r2SCAN+rVV10 gives amorphous Si0.9Zr0.1O1.45N0.36 (remark: a learned potential made the glass) a density ρ of 2.733 g cm⁻³, a Young's modulus E of 95.322 GPa, an average cation coordination number of 4.117, a mean bond distance of 1.705 angstrom and a per-atom formation energy of -2.552 eV/atom.
DFT-PBEsol gives TiHfW2N4 in Pmm2 a formation energy per atom of -1.05 eV/atom.
r2SCAN+rVV10 predicts that RuBrF3 in Cmmm, No. 65 has a splitting between the top valence band and the next same-spin band of 0.04 eV.
DFT-HSE06 predicts that the (100) facet of ZrTaW2C4 in P2_1/m, No. 11 (slab thickness = 11.9 Å) (remark: doubtful: it includes the strain energy of another functional's geometry) has a surface energy per unit area of 3.39 J/m².
DFT-r2SCAN gives Zr3Pd2Ga4 in C2/m, No. 12 a ratio of absorption cross-section to particle volume for a small sphere suspended in water at wavelengths of 400 to 700 nm of 14 μm²/μm³ and a ratio of absorption cross-section to particle volume for a small sphere suspended in water at wavelengths of 700 to 1350 nm of 4.8 μm²/μm³.
r2SCAN+rVV10 predicts that SrIn2USe4 in P2/m, No. 10 has a net spin moment of 0.00 μB per atom.
DFT-PBEsol gives TaTi2Nb12 in I4/m, No. 87 an incompressibility of 174 GPa.
r2SCAN+rVV10 predicts that GdYCBr2 in P3m1, No. 156 has a saturation magnetisation μ_0M_s of 0.68 T.